1. PbTiO₃ (lead titanate) (P4mm), under biaxial strain of +3% in the (001) plane, other dimensions fixed: optB88-vdW ΔE vs. the undeformed cell 21.33 meV/atom, average in-plane stress (tensile positive) 8.451 GPa
2. Fe (iron) (I4/mmm), (100) biaxial strain, ε = -2%: DFT-PBE (remark: doubtful) ΔE vs. the undeformed cell 14.51 meV/atom